With PBEsol+DMFT, we obtain for BaRuAs [P4/nmm, tetragonal] an electronic specific heat coefficient C_el/T of 5.553 mJ/(mol K²).

Calculations on Fe2ZrIn [Pmma] with r2SCAN yield an energy above the ground-state hull of 75 meV atom⁻¹, a cohesive energy (E_coh) of 4.51 eV/atom, an electronic DOS g(E_F) of 0.54 per eV per atom, a band value of the electronic specific heat coefficient of 5.08 mJ/(mol K²) and a ρ_calc of 7.74 g/cm^3.

Calculations on Hf₃Zr₃FeSe₂ [P31m, trigonal] (2 + 2 superlattice) with PBEsol+DMFT yield an electronic specific heat coefficient C_el/T of 15.525 mJ/(mol K²).

Calculations on ScFeRh₁₄ [P4/mmm, tetragonal] with r2SCAN yield an energy above the ground-state hull of 45 meV atom⁻¹, a cohesive energy (E_coh) of 5.47 eV/atom, an electronic DOS g(E_F) of 1.08 per eV per atom, a band value of the electronic specific heat coefficient of 40.6 mJ/(mol K²) and a ρ_calc of 11.48 g/cm^3.

Calculations on Ti₅Sb [P6̄2m, hexagonal] with r2SCAN yield an energy above the ground-state hull of 92 meV atom⁻¹, a cohesive energy (E_coh) of 4.53 eV/atom, an electronic DOS g(E_F) of 1.00 per eV per atom, a band value of the electronic specific heat coefficient of 14.16 mJ/(mol K²), a ρ_calc of 5.64 g/cm^3 and a heat of formation with spin-orbit effects included of -0.202 eV/atom.

Calculations on Mo4Fe2Si5 [Ibam] with r2SCAN yield an energy above the ground-state hull of 58 meV atom⁻¹, a cohesive energy (E_coh) of 5.35 eV/atom, an electronic DOS g(E_F) of 0.67 per eV per atom, a band value of the electronic specific heat coefficient of 17.3 mJ/(mol K²) and a ρ_calc of 7.28 g/cm^3.

With PBEsol+DMFT, we obtain for Mn₂FeB₂ [P4/mbm, tetragonal] an electronic specific heat coefficient C_el/T of 62.60 mJ/(mol K²).

Calculations on Fe₂RhPt [Cmmm, orthorhombic] with r2SCAN yield an energy above the ground-state hull of 33 meV atom⁻¹, a cohesive energy (E_coh) of 5.37 eV/atom, an electronic DOS g(E_F) of 0.54 per eV per atom, a band value of the electronic specific heat coefficient of 5.08 mJ/(mol K²), a ρ_calc of 12.56 g/cm^3 and a heat of formation with spin-orbit effects included of -0.249 eV/atom.